crystal & symmetry & functional & remark & result \\
\hline
tetragonal MoPd₂Zn & I4/mmm, tetragonal & HSE06 & - & volume of the unit cell (8 atoms) 116.5 Å³ \\
Hf3Zr3FeSn2 & P-62m & r²SCAN & - & volume of the unit cell 188.8 Å³; number of atoms in the cell 9 \\
triclinic PdAu₂Sn₄ & P1̄, triclinic & PBEsol & - & volume of the unit cell 157.9 Å³; number of formula units Z 1; volume per atom 22.55 Å³ \\
monoclinic AgCdInSe₃ & Cm, monoclinic & r2SCAN+D3(BJ)-ATM & - & volume of the unit cell 336.2 Å³; number of formula units Z 2 \\
rhombohedral Y₂LuAlO₆ & R3̄, rhombohedral & r²SCAN & - & volume of the unit cell (hexagonal axes, Z = 3) 362.5 Å³; volume per atom 12.08 Å³ \\
CsCl-type TiRu & - & TPSS & - & volume of the unit cell 28.81 Å³; number of atoms in the cell 2 \\
tetragonal Cd₂HgTe₃ & I4̄m2, tetragonal & PET-OMat-S (machine-learned potential) & - & volume of the unit cell (12 atoms) 439.0 Å³; volume per atom 36.58 Å³ \\
tetragonal Zr₈Ru₃Zn & P4/mmm, tetragonal & MACE-MPA-0 (machine-learned potential) & - & volume of the unit cell 234.5 Å³; number of atoms in the cell 12 \\
triclinic Ag₂B₂SeS₃ & P1, triclinic & HSE06 & doubtful: it relaxed to a cell whose proportions differ from the given one's by over 8% & volume of the unit cell (8 atoms) 178.2 Å³ \\
cubic Pb₂FeNbO₆ & Fm3̄m, cubic & CHGNet 0.3.0 (machine-learned potential) & - & volume of the unit cell 530.0 Å³; number of atoms in the cell 40 \\
Sn2Ge5Si5 & P3m1 & PBE & - & volume of the unit cell 291.2 Å³; number of atoms in the cell 12 \\
tetragonal MoFePtNi & I4̄m2, tetragonal & MACE-MPA-0 (machine-learned potential) & - & volume of the unit cell 107.1 Å³; number of atoms in the cell 8 \\